monoclinic PdFeSc4 [C2/c, no. 15] | DFT-r2SCAN | distance to the convex hull: 97 meV atom⁻¹ | cohesive energy (E_coh): 4.42 eV per atom | density of states at the Fermi level: 0.70 per eV per atom | γ_bare: 9.90 mJ/(mol K²) | mass per unit volume: 4.65 g cm⁻³
Hf5Ge3 [P63/mcm] | DFT-r2SCAN | distance to the convex hull: 8 meV atom⁻¹ | cohesive energy (E_coh): 6.17 eV per atom | density of states at the Fermi level: 0.37 per eV per atom | γ_bare: 6.96 mJ/(mol K²) | mass per unit volume: 12.15 g cm⁻³ | spin-orbit-corrected formation energy per atom: -0.737 eV per atom